First-principles data

At the PBEsol level, monoclinic Hf2GeSiO8 (C2/m, #12) shows a volume of the unit cell (24 atoms) of 254.3 Å³.
At the vdW-DF3-opt2 level, NaLiO (P63/mmc) shows a cell volume (6 atoms) of 63.06 Å³.
According to PBE, monoclinic Ge3Si3N8 (C2, #5) has a unit cell volume of 298.1 Å³ and a number of formula units Z of 2.
According to r²SCANh, monoclinic indium hafnium niobium oxide InHf2NbO8 (P2, #3) has a cell volume of 145.2 Å³ and a number of atoms in the cell of 12.
According to rVV10, monoclinic W2N3I3 (Pm, #6) has a volume of the unit cell (Z = 1) of 195.2 Å³.
According to r2SCAN, monoclinic scandium aluminum nitride Sc2AlN3 (C2/m, #12) has a conventional cell volume (24 atoms) of 250.0 Å³.
According to PBE, rhombohedral Eu3Cu2P2N (R-3m, #166) has a cell volume V (hexagonal axes) of 452.4 Å³ and a number of atoms in the cell of 24.
According to r2SCAN, PbSb2O6-type SrSb2O6 has a unit cell volume of 130.9 Å³ and a number of atoms in the cell of 9.
According to r2SCAN, orthorhombic Co2Pd5Pt2Sn intermetallic (Cmmm, #65) has a unit cell volume of 297.6 Å³, a number of formula units Z of 2 and a volume per atom of 14.88 Å³.
According to PET-MAD-S 1.6 (machine-learned potential), monoclinic InSbF6 (C2/m, #12) has a unit cell volume (Z = 2) of 279.3 Å³.
At the r²SCAN+rVV10 level, NaSbS2 (C2/m) shows a conventional cell volume (Z = 4) of 366.4 Å³.
At the MACE-MPA-0+D3(BJ) (machine-learned potential) level, monoclinic LiAlSbNbO6 (Pm, #6) shows a cell volume of 124.9 Å³ and a number of atoms in the cell of 10.